First-principles data

Ge-IV | DFT (PBE) | cell volume V (16 atoms): 352.3 Å³
CuTaNbTe4 (space group Pm) | r2SCAN meta-GGA | cell volume: 173.9 Å³ | number of atoms in the cell: 7
Nb5Pt (space group C2/m) | HSE06 hybrid DFT | cell volume (Z = 2): 207.8 Å³
C4H4N6 (space group Fdd2, no. 43) | r2SCAN+rVV10 | volume of the conventional unit cell: 1140 Å³ | number of atoms in the cell: 112
W8SiGe3 (space group P422, no. 89) | MACE-MPA-0 (machine-learned potential) | volume of the unit cell (12 atoms): 176.7 Å³
CH4N2Se (space group P-42_1m, no. 113) | DFT-LDA | unit cell volume: 200.2 Å³ | number of atoms in the cell: 16
C14H18Au2Cl4N2 (space group C2/m, no. 12) | r2SCAN+D3(BJ) | unit-cell volume (Z = 2): 880.7 Å³
MoAu3Ni (space group C2/c, no. 15) | EAM (force field) | unit cell volume (Z = 4): 320.0 Å³